DFT results

Compound & Space group & Case & Theory & Remark & Result \\
\hline
monoclinic Bi1 P2 S7 Tl2 & C2/c & - & PBE+D3 & D3 may have made this false & E$_{form}$ -0.43 eV per atom \\
tetragonal F1 P1 Sr1 Zn1 & P4/nmm & F vacancy & r2SCAN with HSE06 band edges & - & charge-state transition level (0/+1) referenced to the VBM 1.70 eV; charge-state transition level (0/+1) under the CBM 0.02 eV \\
hexagonal Pd6 Si1 Zn2 & P-62m & - & r²SCAN & - & product of resistivity and electron mean free path along the least favourable axis 12.4 ×10⁻¹⁶ Ω m² \\
triclinic Ba1 O7 P2 Zn1 & P-1 & Ba interstitial & DD-RSH-CAM & further charges may be stable & charge-state transition level (+1/+2) referenced to the VBM 5.25 eV; charge-state transition level (+1/+2) under the CBM 3.72 eV; charge-state transition level (0/+1) referenced to the VBM 6.12 eV; charge-state transition level (0/+1) under the CBM 2.85 eV \\
orthorhombic Au2 B4 Hf2 Ti1 & Immm & - & r²SCAN & - & ρ 12.73 g/cm³; E$_{compound}$ − E$_{competing}$ phases 97 meV per atom; E$_{coh}$ per atom 6.28 eV per atom; D(E$_{F}$) 0.13 per eV per atom \\
monoclinic La4 S2 Sb1 Se1 & P2/m & - & r2SCAN+rVV10 & - & interband ε$_{2}$ at 3 eV 5.6; interband ε$_{2}$ at 5 eV 6.0 \\
tetragonal Ag1 Rh2 Sr5 & I4/mcm & - & r²SCAN & - & C$_{abs}$/V of a small sphere in water (400–700 nm) 25 μm²/μm³; C$_{abs}$/V of a small sphere in water (700–1350 nm) 7.4 μm²/μm³ \\
C15 CuBe$_{2}$ & - & - & r²SCAN & - & elastic stiffness C11 325 GPa; elastic stiffness C12 56.0 GPa; elastic stiffness C44 145 GPa \\
monoclinic I12 K4 O1 Ti4 & Cm & - & r2SCAN+U+rVV10 & - & E$_{form}$ -1.39 eV per atom \\
hexagonal Ag1 Co6 P4 & P-6m2 & - & r²SCAN & - & highest spin moment in any atom-centred sphere 0.56 μ_B \\
monoclinic Ca1 Cl6 Zn2 & C2/m & - & r2SCAN+rVV10 shifted to the HSE06 gap & - & refractive index at 589 nm for light polarized along c 1.72; refractive index along the b axis at 589 nm 1.73; index of refraction for 589 nm light polarized perpendicular to the bc-plane 1.74 \\
tetragonal Y8 Zr1 & I4/mmm & - & r²SCAN & - & minimum Y–Y interatomic distance 3.40 Å; closest Y–Zr contact distance 3.42 Å \\